crystal & space group & method & absolute value of the nuclear quadrupole coupling constant of ruthenium [MHz] & highest Ru NQR frequency [MHz] & electric field gradient V$_{zz}$ at Cu [×10²¹ V/m²] & η$_Q$(Cu) & absolute value of the nuclear quadrupole coupling constant of copper [MHz] & highest Cu NQR frequency [MHz] \\
\hline
ScRuCuIn intermetallic & Pmmm & DFT (r2SCAN) & 116 & 33.4 & 2.76 & 0.48 & 14.7 & 7.62 \\